First-principles data

Al2S3 (R-3m) by r2SCAN+rVV10 → exfoliation energy 16.8 meV/Å²
Hf3V4P4 (Immm) by DFT (r2SCAN) → resistivity times mean free path along worst axis 27.1 ×10⁻¹⁶ Ω m²
CsMgBr3 (P6_3/mmc) by DFT (PBEsol) → elastic constant C33 43.32 GPa, elastic constant C44 1.42 GPa, Poisson's ratio (Hill average) 0.337
TaFeP (Pnma) by PBEsol with spin–orbit coupling → resistivity rise at 300 K 0.40 % per K, resistivity at 77 K 5.5 μΩ cm, resistivity of 8nm wire along best of three axes at 300 K 81 μΩ cm, current weighted mean free path at 300 K 7.9 nm, Drude lifetime at 300 K 31 fs, electronic thermal conductivity by Wiedemann Franz at 300 K 14 W/(m K)
amorphous N39H31Si30 at 2.412 g/cm³ by r2SCAN+rVV10 (remark: a learned potential made the glass; this method failed its lab check; its conductivities tend to be low) → Allen-Feldman thermal conductivity at 300 K 0.917 W/(m K), thermal diffusivity at 300 K 0.452 mm²/s
BiScTe3 (C2/c), temperature: 600, bands: hse06, carriers: holes, doping: 19 by AMSET without the carriers' screening of phonons (r2SCAN's bands fitted to HSE06's, with spin-orbit coupling) → mobility of holes at 600 K by AMSET 6 cm²/(V s), mobility of holes at 600 K by AMSET along the second-best axis 5 cm²/(V s), share of polar phonons in the pure crystal's scattering of holes at 600 K 96 %, rate at which polar phonons scatter holes in the pure crystal at 600 K 227.1 per ps, mobility with 10¹⁹ holes per cm³ at 600 K by AMSET 5 cm²/(V s), conductivity with 10¹⁹ holes per cm³ at 600 K by AMSET 9 S/cm
antiperovskite Mn4N (Pm-3m) by DFT (r2SCAN) (remark: metallic, and in good metals electrons carry most of the heat) → bulk over shear modulus 1.49, longitudinal sound speed 6.45 km/s, transverse sound speed 3.84 km/s, mean sound speed 4.25 km/s, Debye temperature 545 K, minimum lattice thermal conductivity 1.5 W/(m K)
SrNb8O14 (Pbam), (100) face, terminated by 3 O (out of 4 O) over O (out of 4 O), 4 Nb, SrO6, 4 Nb, 4 O and 4 O, from the bulk band edges by DFT (r2SCAN) → surface electron affinity 5.2 eV
KBO2 (I-42d) by DFT (PBEsol) → formation energy -2.1 eV per atom [observed: KBO2 (R-3c): formation enthalpy -981.6 kJ/mol (298.15 K)]
MgSbF5 (P2_1/c) by r2SCAN shifted to the HSE06 gap → refractive index at 589 nm (perpendicular to the ab plane) 1.59, refractive index at 589 nm (along b) 1.62, refractive index at 589 nm (along a) 1.63
Mg8In3 (P-1) by DFT (r2SCAN) → volume 23 Å³ per atom
P6/mmm YSi2(10-10) on R3m InGaZnO4(11-20) by r2SCAN+rVV10 → shortest distance across 1.68 Å, interface dipole 0.55 eV